Calculated properties

r2SCAN+rVV10 gives the Al(110)/monolayer MoSe2 junction a rigid work of separation of 0.546 J/m^2, a monolayer–substrate separation of 2.68 Å and a contact work function of 4.09 eV. r2SCAN+rVV10 gives monolayer PdS2 on TaS2 a rigid work of separation of 0.302 J/m^2, a monolayer–substrate separation of 3.062 Å, a contact work function of 6.123 eV and a change in vacuum level upon adsorption of the 2D material of -0.505 eV.